Simulation summary

Formula & Symmetry & Method & Result \\
\hline
orthorhombic Co$_5$Ni$_2$Pt & No. 59 & r2SCAN meta-GGA & J$_s$ 1.43 T; Fermi-level spin polarization -59 % \\
tetragonal Sr$_2$Ag$_3$Sn$_4$Ge & No. 115 & r2SCAN meta-GGA & interband imaginary permittivity ε″ at 3 eV 13; interband imaginary permittivity ε″ at 5 eV 5.2 \\